formula & space group & system & theory & remark & result & expt. \\
\hline
Ca$_5$Ga$_6$O$_{14}$ & Cmc2$_1$, orthorhombic & - & DFT-r2SCAN & - & average QTAIM atomic volume of Ca 12.3 Å^3; average QTAIM atomic volume of Ga 8.9 Å^3; average QTAIM atomic volume of O 16.0 Å^3 & - \\
Ca$_2$Ga$_2$O$_5$ & Ima2, orthorhombic & - & DFT-r2SCAN & - & electron m* (∥ a) 0.32 mₑ; electron effective mass along [001] 0.34 mₑ; electron mass parallel to the b-axis 0.36 mₑ & - \\
MgCr$_2$Se$_4$ & Fd$\bar{3}$m, cubic & - & DFT-r2SCAN & - & largest local moment 2.95 μB; net magnetization 0.45 T; ferromagnetic stabilization energy relative to the lowest competing magnetic order 14 meV per magnetic atom & - \\
Tl2Bi2NpS6 & C2/m & - & r²SCAN+rVV10 & - & distance to the convex hull 17 meV/atom; cohesive energy of the solid 3.87 eV per atom; calculated density 6.63 g/cm³; formation enthalpy with spin-orbit coupling -0.757 eV per atom & - \\
K$_2$V$_3$MoF$_{12}$ & R$\bar{3}$m, rhombohedral & - & r²SCAN+U & - & net magnetic moment μ 0.61 Bohr magnetons per atom & - \\
Na$_2$TlNpBr$_6$ & R3, rhombohedral & - & r²SCAN+U & - & average QTAIM atomic volume of Na 10.0 Å^3; average QTAIM atomic volume of Tl 33.8 Å^3; average QTAIM atomic volume of Np 22.7 Å^3; average QTAIM atomic volume of Br 43.5 Å^3 & - \\
CdTa2O6 & Imm2 & on the lattice of ZnTa2O6 & HSE06+BSE & - & binding energy of the first direct exciton 0.457 eV; index of refraction at 589 nm (excitons included) 2.415 & - \\
WCoPt6 & C2/m & - & DFT-r2SCAN & metallic, and in good metals electrons carry most of the heat & B/G ratio 2.65; P-wave velocity V$_P$ 4.52 km s⁻¹; S-wave velocity V$_S$ 2.26 km s⁻¹; v$_m$ 2.54 km s⁻¹; Debye temperature θ$_D$ 307 K; lower limit of lattice thermal conductivity 0.83 W/(m·K) & - \\
CsBrO$_4$ & I4$_1$/amd, tetragonal & - & r²SCAN shifted to the HSE06 gap & - & long-wavelength refractive index 1.63; high-frequency dielectric constant 2.65; RI at 589 nm 1.64; long-wavelength birefringence 0.009; birefringence at a wavelength of 589 nm 0.009; ν$_d$ 53 & - \\
Au13Zn3 & P4mm & - & DFT-r2SCAN & - & 5d-projected local density of states at the Fermi level per eV per gold atom 0.080; 3d-projected local density of states at the Fermi level per eV per zinc atom 0.004 & - \\
CsSiH$_2$ & C2, monoclinic & - & optB88-vdW & - & electron band mass 0.49 mₑ & - \\
Ba$_8$NiPdAu$_2$(010) surface & P2/m, monoclinic & top layer Ba$_2$Au, then Ba$_2$Ni & DFT-r2SCAN & - & work function φ 2.45 eV & - \\
Ca$_2$Si$_5$N$_8$ & Cc, monoclinic & - & DFT-r2SCAN & - & K$_0$ 175 GPa & - \\
C$_{10}$H$_4$Br$_4$N$_2$ & Cc, monoclinic & at a pressure of 2 GPa & HISS & - & theoretical band gap 4.38 eV & - \\
SrNi$_2$P$_2$ & I4/mmm, tetragonal & - & DFT-r2SCAN & - & dimensionless electron–phonon coupling (EPC) strength λ 0.60; relative contribution of the three lowest phonon branches to λ 35 %; critical temperature for superconductivity 2.7 K; T$_c$^aniso 3.0 K; McMillan superconducting critical temperature 3.1 K; Allen-Dynes superconducting critical temperature 3.2 K & SrNi2P2 (phase not stated): superconducting temperature 1.4 K (single crystal) \\
La2Mg3Zn2 & C2/m & - & DFT-r2SCAN & - & V$_{zz}$ at the La nucleus -6.44 ×10²¹ V/m²; quadrupole asymmetry parameter for lanthanum 0.64; absolute value of eQV_zz/h at the lanthanum nucleus 32.1 MHz; highest nuclear quadrupole resonance frequency of lanthanum 6.58 MHz; V$_{zz}$ at the Zn nucleus 4.18 ×10²¹ V/m²; quadrupole asymmetry parameter for zinc 0.21 & - \\
purple gold (AuAl$_2$) & - & Li replacing Al, 1 in every 32 substituted & DFT-HSE06 & doubtful & substitution energy 0.30 eV & - \\
Er$_4$Ir$_7$Ge$_6$ & Im$\bar{3}$m, cubic & - & DFT-r2SCAN & - & optical dielectric constant (real part, 633 nm) 21; imaginary part of the dielectric constant at a wavelength of 633 nm 15 & - \\
KMgSb & P4/nmm, tetragonal & - & DFT-HSE06 & - & theoretical band gap 1.86 eV & - \\
TlAl(SO$_4$)$_2$(01$\bar{1}$4) surface & P$\bar{3}$m1, trigonal & top layer 2 O, then O, from the bulk band edges & DFT-r2SCAN & - & CBM depth below vacuum 1.38 eV & - \\
Na3Mg2NpSe6 & C2/m & - & DFT-r2SCAN & - & cohesive energy of the solid 3.61 eV per atom; calculated density 4.84 g/cm³; formation enthalpy with spin-orbit coupling -1.434 eV per atom & - \\
elpasolite Rb$_2$KGaF$_6$ & Fm$\bar{3}$m, cubic & - & DFT-HSE06 & - & theoretical band gap 8.27 eV & - \\
CrNb$_3$S$_6$(0001) surface & P6$_3$22, hexagonal & top layer a half-occupied layer of Cr, then 3 S & DFT-r2SCAN & - & sphere-integrated magnetisation of the outermost chromium atoms 3.55 μB & - \\
PbC10N2H8Br2 & C2/m & - & r²SCAN+rVV10 shifted to the HSE06 gap & - & absorption threshold for vertical transitions at α = 1 μm⁻¹ 3.20 eV; theoretical E$_{onset}$ − E$_g$ 0.18 eV; absorption threshold for vertical transitions at α = 10 μm⁻¹ 4.26 eV; absorption coefficient at 589 nm from direct transitions 0.00 per μm; limiting efficiency of a 0.5-micrometre-thick solar cell based on the direct absorption spectrum 1.6 % & - \\